First-principles data

compound & symmetry & case & functional & remark & defect formation energy [eV] \\
\hline
Si₅C₃Ge₂ & Cm, #8 & neutral antisite germanium on the silicon sublattice (site 1 of 5), 30-atom cell, chemical potentials of the pure elements & r²SCAN & - & 0.58 \\
ZnInGaO4 & R3m & neutral O vacancy, O-rich & r²SCAN & - & 4.51 \\
sulphotsumoite (Bi₃Te₂S) & - & neutral antisite sulfur on the bismuth sublattice (next to 3 S), 36-atom cell, chemical potentials of the pure elements & r2SCAN+D4 & doubtful: it includes the strain energy of another functional's geometry & 1.65 \\
AlGa₄InN₆ & Cm, #8 & neutral vacancy on the gallium sublattice (site 3 of 4), 36-atom cell, chemical potentials of the pure elements & PET-OMat-S (machine-learned potential) & - & 7.06 \\
NaBr (sodium bromide) & R3̄m, #166 & neutral interstitial sodium, +1.5% biaxial (111) strain, 32-atom supercell, Br-rich conditions & PET-OMat-S+D3(BJ) (machine-learned potential) & - & 4.72 \\
AlZn₂LiSe₄ & I4̄, #82 & neutral vacancy on the aluminum sublattice, Al-rich limit & r²SCAN & - & 5.70 \\
InSc₃N₄ & R3̄m, #166 & neutral vacancy on the scandium sublattice (site 1 of 2), 32-atom cell, chemical potentials of the pure elements & r²SCAN & - & 10.38 \\
ZnMgSe₂ & P3m1, #156 & neutral vacancy on the selenium sublattice (next to 1 Mg and 3 Zn), 36-atom cell, chemical potentials of the pure elements & PBEsol & doubtful: it includes the strain energy of another functional's geometry & 4.08 \\
HfSn3O8 & Pmmm & neutral O vacancy (site 1 of 4), 24-atom cell, from the pure elements & PBE & doubtful: it includes the strain energy of another functional's geometry & 3.66 \\
Sn3Si5 & P1 & neutral Si-on-Sn antisite (next to 2 Si and 2 Sn), 32-atom cell, Si-rich & r²SCAN & doubtful: it includes the strain energy of another functional's geometry & 0.00 \\
ZnCa₂N₂ & I4/mmm, #139 & neutral vacancy on the nitrogen sublattice, N-rich limit & r2SCAN+rVV10 & - & 2.07 \\
ZnMgO₂ & P3m1, #156 & neutral antisite magnesium on the zinc sublattice (site 2 of 4), 48-atom cell, chemical potentials of the pure elements & vdW-DF-cx & doubtful: it includes the strain energy of another functional's geometry & -2.36 \\
CuAu-I-type Ga₂AsSb & - & neutral lithium interstitial defect, biaxially strained by +2.4% in the (001) plane, supercell of 32 atoms, pure-element chemical potentials & PBEsol & - & -0.40 \\
Zr₃HfO₈ & Pmm2, #25 & neutral hydrogen interstitial defect, 24-atom cell, chemical potentials of the pure elements & SevenNet-0 (machine-learned potential) & - & 1.54 \\
corundum-type indium oxide & R3̄c, #167 & neutral vacancy on the oxygen sublattice, 40-atom cell, O-rich growth conditions & MACE-MPA-0 (machine-learned potential) & - & 4.22 \\
Al₉NbTaTi & Fmm2, #42 & neutral vacancy on the aluminum sublattice (next to 8 Al, 2 Ta and 2 Ti), 36-atom cell, chemical potentials of the pure elements & r²SCAN & - & 2.81 \\
LaYTa2O8 & C2 & neutral O vacancy (site 1 of 4), 24-atom cell, from the pure elements & MACE-MPA-0 (machine-learned potential) & - & 6.29 \\
MgCdSn2O6 & R3 & neutral Sn vacancy (site 2 of 2), 40-atom cell, from the pure elements & PET-OMat-S (machine-learned potential) & - & 10.03 \\
SnHfBr₆ & R3̄, #148 & neutral vacancy on the bromine sublattice, Br-rich limit & r2SCAN+rVV10 & - & 3.09 \\
L12 Co₃Ta & Pm3̄m, #221 & neutral vacancy on the tantalum sublattice, 32-atom cell, Co-rich growth conditions & PBEsol & - & 3.61 \\
TaGaCa₂O₆ & P2₁/c, #14 & neutral vacancy on the oxygen sublattice, O-rich limit & r²SCAN & - & 6.05 \\
Fe3Ni & Fm-3m & neutral Ni vacancy, 32-atom cell, Fe-rich & PBEsol & - & 2.10 \\
Ti₃Hf₃C₂N₄ & Cm, #8 & neutral vacancy on the carbon sublattice (next to 2 Hf and 4 Ti), 36-atom cell, chemical potentials of the pure elements & r²SCAN & - & 2.04 \\
NbTaTiC₃ & P3m1, #156 & neutral vacancy on the titanium sublattice, 24-atom cell, chemical potentials of the pure elements & PBE & - & 6.30 \\